We ran PBEsol on D019 MoCo3 and found that its cell volume V is 88.62 Å³ and its number of formula units Z is 2.
When ZrGe (F-43m) is calculated with SCAN, the cell volume V is 228.1 Å³ and the number of formula units Z is 4.
When rhombohedral LaOF is calculated with rVV10, the unit cell volume (hexagonal axes, Z = 6) is 292.6 Å³.
When anatase (TiO2) is calculated with PET-MAD-S 1.6 (machine-learned potential), the unit cell volume is 136.1 Å³, the number of atoms in the cell is 12 and the volume per atom is 11.34 Å³.
We ran r2SCAN on NbN (I4_1md) and found that its cell volume V (8 atoms) is 86.95 Å³.
We ran r2SCAN on Cr4NiGa3 (P-4m2) and found that its conventional cell volume (Z = 1) is 111.3 Å³.
We ran r2SCAN on Ta2GaC (R-3m) and found that its cell volume (hexagonal axes) is 172.4 Å³ and its number of atoms in the cell is 12.
When PdGe (Pm-3m) is calculated with r2SCAN, the cell volume (Z = 1) is 31.00 Å³.
We ran PBEsol on NaK2F3 (I4/mmm) and found that its cell volume is 202.4 Å³, its number of atoms in the cell is 12 and its volume per atom is 16.87 Å³.
When MgRu4Ga11 (P2/m) is calculated with r2SCAN, the unit cell volume is 282.6 Å³ and the number of atoms in the cell is 16.
We ran r2SCAN on Hf3Pt2CoAl3 (P-62m) and found that its cell volume (9 atoms) is 150.0 Å³ and its volume per atom is 16.67 Å³.
When CuWMoO7 (C2) is calculated with r2SCAN, the unit cell volume is 529.2 Å³ and the number of formula units Z is 4.
We ran r2SCAN on CaMg3Sn2 (C2/m) and found that its volume of the conventional unit cell (36 atoms) is 940.0 Å³.
When SiGe (R3m) is calculated with r²SCAN+rVV10, the volume of the unit cell (hexagonal axes) is 639.0 Å³, the number of formula units Z is 15 and the volume per atom is 21.30 Å³.
When Ba2GaTaO6 (Fm-3m) is calculated with MACE-MPA-0 (machine-learned potential), the conventional cell volume (40 atoms) is 542.5 Å³.
We ran r²SCAN+rVV10 on Sn2PoS6 (P-31m) and found that its unit cell volume is 219.7 Å³ and its number of formula units Z is 1.